Simulation summary

r2SCAN+rVV10 run on NaLiSiB3 [R-3m] finished: surface energy weighted by Wulff facet area fractions = 0.74 J m⁻², dominant facet family's share of the equilibrium crystal shape (ECS) area = 68 %, flatness of the Wulff polyhedron = 3.89, elongation of the equilibrium morphology = 1, Wulff shape sphericity Ψ = 0.67, energy of formation of a 5 nm nanocrystal = -0.058 eV atom⁻¹
HSE06 run on Hf16O48SnZn15 [R3] finished: crystal density = 8.35 g/cm³
r2SCAN + spin-orbit coupling run on Bi2Mg2Sr [P-3m1] (remark: The undoped crystal's own electrons and holes change the coefficient by 10 μV/K or more up to 10¹⁸ per cm³ at 600 K and up to 10¹⁹ at 900 K, and the second set's often at heavier doping and lower temperature too. Those values hang on the gap, and on giving electrons and holes the same relaxation time. r2SCAN usually makes a gap too narrow. HSE06 gives these bands a gap of 0.50 eV) finished: thermoelectric power of the undoped crystal at 900 K with density-of-states scattering = 185 μV/K
MS-PBEl run on Al2NiSi [P6_3/mmc], on the lattice of Mg2NiSi finished: density of electronic states g(E) within roughly 0.2 eV on either side of the Fermi level = 0.652 states/eV per atom
HSE06 run on NaSr3MoO6 [C2/c] finished: computed energy band gap = 1.42 eV
derived from G0W0@HSE06 run on ordered Mg0.25Hg0.25Cd0.5S [I-42m] finished: Eg(G0W0) − Eg(HSE06) = 0.57 eV
r²SCAN run on As2GdLaO2Zn2 [P4mm] finished: in-plane (ab) hole effective mass = 0.30 m₀, effective mass of holes in the c direction = 1.9 m₀
r²SCAN run on Zr3NiPdAuAl3 [P-6] finished: magnitude of CQ(Ni) = 10.9 MHz, highest zero-field quadrupole resonance frequency of the Ni nuclei = 5.45 MHz, zz component of the Pd electric-field-gradient tensor in its principal axis system = 3.10 ×10²¹ V/m², EFG asymmetry parameter η at the Pd site = 0.00, magnitude of CQ(Pd) = 49.4 MHz, highest zero-field quadrupole resonance frequency of the Pd nuclei = 14.8 MHz
PET-MAD-S 1.6+D3(BJ) (machine-learned potential) run on ClH6IO2 [R3m], -3% biaxial strain in the (0001) plane, other dimensions held finished: minimum optical phonon frequency ω_min at the Γ point (imaginary modes negative) = 78.22 1/cm
r²SCAN run on HfO4Sn [P2/c], temperature: 300 finished: κph ∥ c (300 K, BTE, r2SCAN) = 18.29 W m-1 K-1
r2SCAN+rVV10 run on Bi2GaNaRb2 [Ibam] finished: zz component of the Bi electric-field-gradient tensor in its principal axis system = -53.3 ×10²¹ V/m², EFG asymmetry parameter η at the Bi site = 0.24, magnitude of CQ(Bi) = 544 MHz, highest zero-field quadrupole resonance frequency of the Bi nuclei = 90.3 MHz
PBEsol run on Co2Pt3 [I4/mmm], (110)-oriented surface, 5.7 Å film finished: average nearest-neighbor distance = 2.558 Å, distance between the top and bottom atomic planes of the slab = 3.782 Å, shortest interatomic distance d_min = 2.512 Å